At the hybrid DFT (HSE06) level, ordered Ta0.5Nb0.5W0.5Mo0.5 in #99 shows a N(E) within ~0.2 eV of EF of 0.592 states/eV per atom, an average band velocity magnitude at EF of 7.371 10⁵ m/s, a Hill-averaged shear modulus GH of 65.30 GPa, a Young's modulus E in the Hill approximation of 180.2 GPa, an elastic constant C11 of 395.5 GPa and an elastic constant C12 of 178.3 GPa. Experimentally, Ta0.5Nb0.5W0.5Mo0.5 (Im-3m) has a Young's modulus of 220 GPa (296 K, from compression stress-strain curve, compression test).
At the optPBE-vdW level, Sc2Co3Ga in #166 shows a N(E) within ~0.2 eV of EF of 1.206 states/eV per atom.
According to r2SCAN-L, WOs2Ni in #123 has a N(E) within ~0.2 eV of EF of 0.472 states/eV per atom and an average band velocity magnitude at EF of 5.543 10⁵ m/s.
According to r2SCAN-L, VNbCo6 in P-6m2 (on the lattice of VCrCo6) has a N(E) within ~0.2 eV of EF of 0.777 states/eV per atom.
According to HSEsol, Sc5SeS4 in Immm (-1.5% uniaxial strain along [100]) has a N(E) within ~0.2 eV of EF of 0.421 states/eV per atom, a ΔE vs. the undeformed cell of 1.066 meV per atom and a uniaxial stress (tension positive) of -1.410 GPa.
According to WC, Cu4Si in I4/m (+2.25% uniaxial strain along [001], other dimensions held) has a N(E) within ~0.2 eV of EF of 0.270 states/eV per atom.
According to hybrid DFT (HSE06), Sn3AsTe2 in #139 (remark: doubtful) has a N(E) within ~0.2 eV of EF of 0.362 states/eV per atom.
At the DFT (PBEsol) level, Ta3Ru in P4/mmm (-1.5% biaxial strain in the (001) plane) shows a N(E) within ~0.2 eV of EF of 0.464 states/eV per atom, an average band velocity magnitude at EF of 5.360 10⁵ m/s, a ΔE vs. the undeformed cell of 9.921 meV per atom and an average in-plane normal stress (+ tensile, − compressive) of -6.387 GPa.
According to r2SCAN+rVV10, the (110) surface of FeZn in P4/mmm (8.9 Å film) has a N(E) within ~0.2 eV of EF of 0.612 states/eV per atom, a DOS spin polarization near EF of -44.57 % and a highest spin moment of any atom of 2.976 Bohr magnetons.
According to DFT-LDA, GaSb in #63 has a N(E) within ~0.2 eV of EF of 0.356 states/eV per atom and an average band velocity magnitude at EF of 10.76 10⁵ m/s.
At the r2SCAN+rVV10 level, LaYCo in #71 shows a N(E) within ~0.2 eV of EF of 0.820 states/eV per atom.
At the DFT-LDA level, MoReSe4 in #187 shows a N(E) within ~0.2 eV of EF of 0.628 states/eV per atom and a highest spin moment of any atom of 0.008 Bohr magnetons.